EuYbSn (space group P6<sub>3</sub>/mmc) / DFT-r2SCAN / ⟨V<sub>Bader</sub>⟩(Eu) 24.0 Å³ / ⟨V<sub>Bader</sub>⟩(Yb) 20.2 Å³ / ⟨V<sub>Bader</sub>⟩(Sn) 46.2 Å³